DFT (PBEsol) predicts that Fe₂Co₂Ni [I4mm] has a unit cell volume of 108.3 Å³ and a number of formula units Z of 2.

DFT (PBEsol) gives SrCaLa2Cu [P4/mmm] a volume of the conventional unit cell (Z = 1) of 183.8 Å³.

DFT (r2SCAN) gives Na₅Ti₃O₈ [F222] a cell volume V of 686.7 Å³ and a number of atoms in the cell of 64.

PET-MAD-S 1.6 (machine-learned potential) gives orthorhombic Cu2GeSe3 [Imm2] a volume of the unit cell (12 atoms) of 259.4 Å³.

r²SCAN+rVV10 gives Na3Tm3TeSe8 [R-3m] a unit cell volume (hexagonal axes, 45 atoms) of 1164 Å³.

BLYP predicts that MgZnW2O6 [R3] has a volume of the conventional unit cell (hexagonal axes, 30 atoms) of 341.2 Å³.

DFT (r2SCAN) gives Ga₄SnO₇ [Pmn2₁] a conventional cell volume of 349.7 Å³, a number of formula units Z of 2 and a volume per atom of 14.57 Å³.

DFT (PBEsol) gives PrLuSe₃ [Cmcm] a volume of the unit cell (20 atoms) of 508.0 Å³.

hybrid DFT (HSE06) predicts that Au₂Ag₂In₃Sn₅ [Fmm2] has a unit cell volume of 1194 Å³ and a number of formula units Z of 4.

LDA+U gives Cd₂SSe [P3m1] a cell volume of 101.8 Å³, a number of formula units Z of 1 and a volume per atom of 25.44 Å³.

DFT (PBEsol) gives CoVO4 [Cmmm] a cell volume V of 107.8 Å³, a number of formula units Z of 2 and a volume per atom of 8.981 Å³.

hybrid DFT (HSE06) gives Ti₃Al₅ [P4/mmm] a cell volume V (8 atoms) of 129.0 Å³ and a volume per atom of 16.12 Å³.

r²SCAN+U predicts that Rb₃Ni₃PtO₈ [C2/m] has a volume of the conventional unit cell of 406.5 Å³ and a number of formula units Z of 2.

rev-vdW-DF2 gives β-PbO [Pbcm] a volume of the conventional unit cell of 157.2 Å³ and a number of formula units Z of 4.

DFT (PBEsol) predicts that Cd₂Y₄Au₄ZnAgIn₆ [Imm2] has a unit cell volume of 776.1 Å³ and a number of formula units Z of 2.

PBE+D3(BJ) gives 4H-SnS₂ a unit-cell volume of 135.2 Å³ and a number of formula units Z of 2.

DFT (r2SCAN) predicts that La3Pd2Zn2Si4 [Immm] has a unit cell volume of 453.6 Å³ and a number of formula units Z of 2.

PBE+D3 gives ZnCdP₂O₆ [R3] a unit cell volume (hexagonal axes) of 428.5 Å³, a number of atoms in the cell of 30 and a volume per atom of 14.28 Å³.

DFT (r2SCAN) predicts that Cs₃Al₁₁O₁₈ [P3̄m1] has a cell volume V (32 atoms) of 395.5 Å³.

DFT (r2SCAN) gives DyHO [Pnma] a unit cell volume of 149.4 Å³, a number of atoms in the cell of 12 and a volume per atom of 12.45 Å³.

hybrid DFT (HSE06) gives Ti₃GeO₈ [Pmmm] a cell volume V (Z = 1) of 120.8 Å³.

PBE+D3(BJ) predicts that ZnSnO2 [P4mm] has a cell volume V (Z = 1) of 67.08 Å³.

r²SCAN+rVV10 gives GeSeS [P21/c] a unit-cell volume (Z = 4) of 308.9 Å³.

DFT (r2SCAN) predicts that Cd3BN3 [P4/mmm] has a unit cell volume of 93.92 Å³, a number of atoms in the cell of 7 and a volume per atom of 13.42 Å³.

DFT (r2SCAN) gives HfCoNiSn [F-43m] a conventional cell volume of 243.4 Å³ and a number of atoms in the cell of 16.

DFT (PBEsol) gives Lu₂AgCuS₄ [Pm] a cell volume V (8 atoms) of 160.2 Å³.

DFT (r2SCAN) predicts that Er₃Cu₄Ge₄ [Immm] has a cell volume (22 atoms) of 374.4 Å³ and a volume per atom of 17.02 Å³.

DFT (r2SCAN) gives GaO(OH) [Pca2₁] a unit-cell volume of 125.9 Å³, a number of formula units Z of 4 and a volume per atom of 7.870 Å³.

DFT (PBEsol) gives K₂Si₂O₅ [I4₁/a] a unit cell volume of 1178 Å³ and a number of atoms in the cell of 72.

DFT (r2SCAN) gives La2NiCu [Amm2] a conventional cell volume of 192.6 Å³ and a number of formula units Z of 2.

MEAM (force field) gives Co3Ni [Pm-3m] a cell volume of 43.99 Å³, a number of atoms in the cell of 4 and a volume per atom of 11.00 Å³.

r²SCAN+rVV10 gives Rb₂SnTe₅ [I4/mcm] a volume of the unit cell of 1168 Å³ and a number of atoms in the cell of 32.